Calculated properties

At the DFT-r2SCAN level, hexagonal InCuTi4N2 (P-6m2) shows an absolute value of the nuclear quadrupole coupling constant of indium of 389 MHz, a highest zero-field quadrupole resonance frequency of the In nuclei of 64.9 MHz, a N-site Vzz of -0.15 ×10²¹ V/m², a N quadrupolar asymmetry parameter ηQ of 0.00, an absolute value of the nuclear quadrupole coupling constant of nitrogen of 0.075 MHz and a highest zero-field quadrupole resonance frequency of the N nuclei of 0.056 MHz.
According to r2SCAN+rVV10, C13H18BF4NO2 (P21) has an absolute value of the nuclear quadrupole coupling constant of nitrogen of 0.725 MHz and a highest zero-field quadrupole resonance frequency of the N nuclei of 0.653 MHz.
At the DFT-r2SCAN level, tetragonal Ir6ZrSc (P4/mmm) shows an absolute value of the nuclear quadrupole coupling constant of zirconium of 1.82 MHz and a highest zero-field quadrupole resonance frequency of the Zr nuclei of 0.546 MHz.
At the r2SCAN+rVV10 level, orthorhombic KHgC2N2I (Cmcm) shows an absolute value of the nuclear quadrupole coupling constant of iodine of 182 MHz and a highest zero-field quadrupole resonance frequency of the I nuclei of 52.1 MHz.
At the r2SCAN+rVV10 level, orthorhombic ZnLa2Sb (Amm2) shows an absolute value of the nuclear quadrupole coupling constant of antimony of 106 MHz and a highest zero-field quadrupole resonance frequency of the Sb nuclei of 31.6 MHz.
At the DFT-r2SCAN level, TiTa2Nb2B6 (Cmmm) shows an absolute value of the nuclear quadrupole coupling constant of tantalum of 442 MHz, a highest zero-field quadrupole resonance frequency of the Ta nuclei of 86.8 MHz, a Nb-site Vzz of -2.51 ×10²¹ V/m², a Nb quadrupolar asymmetry parameter ηQ of 0.96, an absolute value of the nuclear quadrupole coupling constant of niobium of 19.4 MHz and a highest zero-field quadrupole resonance frequency of the Nb nuclei of 2.98 MHz.
According to DFT-r2SCAN, monoclinic NpCoKS3 (P2_1/m) has an absolute value of the nuclear quadrupole coupling constant of cobalt of 33.1 MHz and a highest zero-field quadrupole resonance frequency of the Co nuclei of 7.06 MHz.
At the DFT-r2SCAN level, tetragonal erbium vanadate (ErVO4) (I4_1/a) shows an absolute value of the nuclear quadrupole coupling constant of oxygen of 1.94 MHz and a highest zero-field quadrupole resonance frequency of the O nuclei of 0.553 MHz.
At the DFT-r2SCAN level, orthorhombic Ti2ZrGe (Cmcm) shows an absolute value of the nuclear quadrupole coupling constant of titanium of 9.97 MHz, a highest zero-field quadrupole resonance frequency of the Ti nuclei of 2.10 MHz, a Ge-site Vzz of -0.97 ×10²¹ V/m², a Ge quadrupolar asymmetry parameter ηQ of 0.96, an absolute value of the nuclear quadrupole coupling constant of germanium of 4.58 MHz and a highest zero-field quadrupole resonance frequency of the Ge nuclei of 0.703 MHz.
According to r2SCAN+U, Cs3Zn2CoF9 (R-3m) has an absolute value of the nuclear quadrupole coupling constant of cobalt of 102 MHz and a highest zero-field quadrupole resonance frequency of the Co nuclei of 21.9 MHz.
At the r2SCAN+U level, orthorhombic TaMnO5 (Pnma) shows an absolute value of the nuclear quadrupole coupling constant of tantalum of 305 MHz and a highest zero-field quadrupole resonance frequency of the Ta nuclei of 60.6 MHz.
According to DFT-r2SCAN, tetragonal GaIn4Zn3Sr2 (P-4m2) has an absolute value of the nuclear quadrupole coupling constant of gallium of 18.3 MHz and a highest zero-field quadrupole resonance frequency of the Ga nuclei of 9.13 MHz.